Calculated properties

Compound	Symmetry	Method	Remark	Result
a-Sb0.47Se0.53	-	r2SCAN+rVV10	a learned potential made the glass	density (d) 5.342 g/cc; Young's modulus 22.165 GPa; mean coordination number 2.586; average bond length d_avg 2.682 Å; formation energy E_f -0.148 eV atom⁻¹
a-Se0.6Si0.4	-	r2SCAN+rVV10	a learned potential made the glass	density (d) 3.203 g/cc; Young's modulus 17.824 GPa; mean coordination number 2.803; average bond length d_avg 2.302 Å; formation energy E_f -0.334 eV atom⁻¹
amorphous Sb28Se72	-	r2SCAN+rVV10	-	density (d) 5.002 g/cc; Young's modulus 18.266 GPa; average bond length d_avg 2.579 Å
HfWGa4	F-43m	r²SCAN	doubtful	theoretical density 11.39 g/cc
LaCeH2Br4	P-6m2	r2SCAN+rVV10	-	theoretical density 4.99 g/cc
Ge3Si4P2S3	C222	r2SCAN+rVV10	-	theoretical density 3.24 g/cc; cohesive energy 4.27 eV atom⁻¹
AcFeGe2	Cmcm	r²SCAN	-	theoretical density 8.13 g/cc; cohesive energy 4.48 eV atom⁻¹; density of states at the Fermi level 0.242 per eV per atom
CuAlCl4	I-4	r²SCAN	-	theoretical density 2.585 g/cc; mean nearest-neighbour distance 2.183 Å; length of lattice vector a 5.455 Å; lattice constant c 10.03 Å; average of the 4 shortest interatomic distances from the Al site 2.155 Å
Mn4Al3	C2/m	r²SCAN	-	theoretical density 4.94 g/cc; energy relative to the most stable decomposition products 112 meV atom⁻¹; cohesive energy 3.56 eV atom⁻¹; density of states at the Fermi level 0.75 per eV per atom
a-In0.84Zn0.16O1.42	-	r2SCAN+rVV10	a learned potential made the glass	density (d) 6.668 g/cc; Young's modulus 102.246 GPa; average cation CN 5.317; average bond length d_avg 2.135 Å; formation energy E_f -1.731 eV atom⁻¹
Ru3Co3Ni2	Immm	PBEsol	-	theoretical density 10.83 g/cc; mean nearest-neighbour distance 2.509 Å; length of lattice vector a 3.551 Å; unit-cell parameter b 3.580 Å; lattice constant c 14.42 Å; mean radius of the first coordination shell around the ruthenium site 2.641 Å
AgFeO(SeO3)	Pbca	r2SCAN+U+rVV10	-	theoretical density 5.72 g/cc; energy relative to the most stable decomposition products 30 meV atom⁻¹
PtIn2GeS5	P-1	r2SCAN+rVV10	-	theoretical density 5.73 g/cc; energy relative to the most stable decomposition products 35 meV atom⁻¹; cohesive energy 4.07 eV atom⁻¹
Sr8Zr7MoO24	P-1	r2SCAN0	-	theoretical density 5.57 g/cc; energy relative to the most stable decomposition products 0 meV atom⁻¹
Rh2Pt4Si3	I4/mmm	r²SCAN	-	theoretical density 13.18 g/cc; energy relative to the most stable decomposition products -1 meV atom⁻¹; cohesive energy 6.11 eV atom⁻¹; density of states at the Fermi level 0.23 per eV per atom
WB2S4	R3m	r2SCAN+rVV10	-	theoretical density 5.08 g/cc; energy relative to the most stable decomposition products 13 meV atom⁻¹; cohesive energy 5.42 eV atom⁻¹